Calculated properties

LaPt2Ge2 [P21/c] by r2SCAN meta-GGA → electrons per atom (filled shells, La 5d) 2.1, band centre from the Fermi level (filled shells, La 5d) -2.92 eV, electrons per atom (filled shells, La 4f) 0.2, band centre from the Fermi level (filled shells, La 4f) -2.23 eV, electrons per atom (filled shells, Pt 5d) 8.9, band centre from the Fermi level (filled shells, Pt 5d) -3.90 eV
rhombohedral LiZn4P3 [R-3m, no. 166] by r2SCAN meta-GGA → nearest neighbours (Zn–P) 2.32 Å, nearest neighbours (Li–P) 2.84 Å